Calculated properties

The (N_O + Nb_Zr) complex in baddeleyite (ZrO₂) was studied in HSE06 (remark: N_O–Nb_Zr(+5) may not be converged), where its net spin moment (charge +5) equals 1 μB.
Within r²SCAN, Ba3ScB9O18 [P63/m] is found to have a distance to the next valence band of 0.00 eV.